DFT results

MACE-MPA-0 (machine-learned potential) predicts that RbAuSeS₂ (C2/c) (remark: doubtful: it relaxed to a cell whose proportions differ from the given one's by over 8%) has a unit cell volume of 622.5 Å³ and a number of formula units Z of 4.
GGA-PBEsol gives cassiterite (tin dioxide) a unit cell volume (6 atoms) of 73.53 Å³.
PET-OMat-S (machine-learned potential) gives LaCrO₂S (P4/mmm) (remark: not the ground state) a unit cell volume (5 atoms) of 75.72 Å³.
r2SCAN+rVV10 gives AcSi (Cmcm) a unit cell volume of 226.9 Å³ and a number of formula units Z of 4.
r²SCAN predicts that Ba₄BiIr₃O₁₂ (C2/m) has a unit cell volume of 1804 Å³ and a number of formula units Z of 6.
MACE-MPA-0 (machine-learned potential) gives InGaAl10Sb2As10 (Fmm2) a unit cell volume of 2375 Å³ and a number of atoms in the cell of 96.
r²SCAN gives Sc2Ir3Ga9 (Cmcm) a unit cell volume (Z = 4) of 887.6 Å³ and a volume per atom of 15.85 Å³.
optPBE-vdW gives Hf₄NiPtSi₆ (Fmm2) a unit cell volume of 788.1 Å³ and a number of formula units Z of 4.
r²SCAN predicts that Tl₂H₄AsPO₈ (C2) has a unit cell volume of 436.6 Å³ and a number of atoms in the cell of 32.
r²SCAN gives CrMoN4 (Pmmn) a unit cell volume of 103.6 Å³ and a number of atoms in the cell of 12.
r2SCAN+rVV10 gives Mg₃ZnTe₄ (I-42m) a unit cell volume of 512.5 Å³, a number of formula units Z of 2 and a volume per atom of 32.03 Å³.
r²SCAN predicts that LiMgGaH₆ (P2/c) has a unit cell volume (18 atoms) of 182.3 Å³.
DFT-LDA predicts that Ca₂YGa₆ (P6/mmm) has a unit cell volume of 179.5 Å³ and a number of formula units Z of 1.
DFT-LDA predicts that rock-salt TiC (Fm-3m) has a unit cell volume (Z = 4) of 77.13 Å³.
r2SCAN+rVV10 gives Ag₂InGaTe₄ (I-4) a unit cell volume of 508.3 Å³ and a number of atoms in the cell of 16.
Stillinger-Weber (force field) predicts that HgZn₆Se₇ (R3m) has a unit cell volume (hexagonal axes) of 986.3 Å³, a number of formula units Z of 3 and a volume per atom of 23.48 Å³.
r²SCAN gives Ra2LaRuO6 (Fm-3m) a unit cell volume of 646.8 Å³ and a number of formula units Z of 4.
optB86b-vdW predicts that RbGaC₂O₆ (R-3) has a unit cell volume (hexagonal axes) of 381.7 Å³ and a number of formula units Z of 3.
PET-OMat-S (machine-learned potential) gives ZrAuCuIn (F-43m) a unit cell volume of 293.8 Å³ and a number of atoms in the cell of 16.
PET-OMAD-S (machine-learned potential) gives CaRh₂P₂ (I4/mmm) a unit cell volume (Z = 2) of 152.6 Å³.
GGA-PBEsol gives ZnAg₃ (P6₃/mmc) a unit cell volume of 127.6 Å³, a number of atoms in the cell of 8 and a volume per atom of 15.94 Å³.
MACE-MPA-0 (machine-learned potential) gives Hf3Ge3N8 (R-3m) a unit cell volume (hexagonal axes, Z = 3) of 498.6 Å³.
r²SCAN gives NbNi2 (Immm) a unit cell volume of 76.86 Å³ and a number of formula units Z of 2.
r2SCAN+rVV10 predicts that monoclinic technetium dioxide has a unit cell volume of 128.2 Å³ and a number of formula units Z of 4.